1. VCa3O4 [Cmmm, orthorhombic]: PBEsol+DMFT (remark: not the ground state) largest lasting moment of a d shell in the paramagnet 2.937 μB, largest instantaneous moment of a d shell 3.005 μB
2. AlFeGe [Pnma, orthorhombic]: PBEsol+DMFT largest lasting moment of a d shell in the paramagnet 0.823 μB, largest instantaneous moment of a d shell 1.795 μB, mass enhancement of the quasiparticles 2.841
3. Ti2Hf2Si3 [C2/m, monoclinic]: PBEsol+DMFT largest lasting moment of a d shell in the paramagnet 0.169 μB, largest instantaneous moment of a d shell 1.631 μB, mass enhancement of the quasiparticles 1.127
4. NbTi4Zr2N7 [R-3m, rhombohedral]: PBEsol+DMFT largest lasting moment of a d shell in the paramagnet 0.100 μB, largest instantaneous moment of a d shell 1.607 μB
5. CaMnCl6 [C2], sheet, 2 layers: PBEsol+DMFT largest lasting moment of a d shell in the paramagnet 3.232 μB, largest instantaneous moment of a d shell 3.442 μB
6. NaRuS2 [P-3m1]: PBEsol+DMFT largest lasting moment of a d shell in the paramagnet 0.492 μB, largest instantaneous moment of a d shell 1.478 μB, mass enhancement of the quasiparticles 1.520
7. Cr7S8 [C2/m, monoclinic], constrained to the Cr7Se8 lattice: PBEsol+DMFT largest lasting moment of a d shell in the paramagnet 3.872 μB, largest instantaneous moment of a d shell 4.013 μB
8. Co6TiZr2Ge3 [Immm, orthorhombic]: PBEsol+DMFT largest lasting moment of a d shell in the paramagnet 0.525 μB, largest instantaneous moment of a d shell 1.567 μB, mass enhancement of the quasiparticles 1.966
9. V3PO7, (11-20)-oriented film, around 8 Å in thickness, indices relative to the ordered structure's axes, outermost V exchanged for Mn: PBEsol+DMFT largest lasting moment of a d shell in the paramagnet 4.826 μB, largest instantaneous moment of a d shell 4.845 μB
10. Ru2O5 [C2/m, monoclinic], neutral vacancy on the Ru sublattice, 28-atom simulation cell: PBEsol+DMFT largest lasting moment of a d shell in the paramagnet 0.334 μB, largest instantaneous moment of a d shell 1.705 μB
11. TaNiSr2O6 [I4/m, tetragonal], neutral vacancy on the Ni sublattice, 40-atom simulation cell: PBEsol+DMFT largest lasting moment of a d shell in the paramagnet 0.527 μB, largest instantaneous moment of a d shell 1.271 μB
12. YRhAuAg [Pmmm], Pt substituting for Au, 1 in 8: PBEsol+DMFT largest lasting moment of a d shell in the paramagnet 0.037 μB, largest instantaneous moment of a d shell 1.137 μB
13. Cr5NiPt2N2 [I4/mmm]: PBEsol+DMFT largest lasting moment of a d shell in the paramagnet 2.690 μB, largest instantaneous moment of a d shell 3.144 μB
14. Pd2Al [P63/mmc]: PBEsol+DMFT largest lasting moment of a d shell in the paramagnet 0.011 μB, largest instantaneous moment of a d shell 0.686 μB, mass enhancement of the quasiparticles 1.008
15. AlMoTi2 [P4/mmm, tetragonal]: PBEsol+DMFT largest lasting moment of a d shell in the paramagnet 0.082 μB, largest instantaneous moment of a d shell 1.728 μB, mass enhancement of the quasiparticles 1.129
16. MoAg2Br6 [R-3, rhombohedral], uniaxial strain ∥ [11-20]: +0.5%: PBEsol+DMFT largest lasting moment of a d shell in the paramagnet 2.158 μB, largest instantaneous moment of a d shell 2.599 μB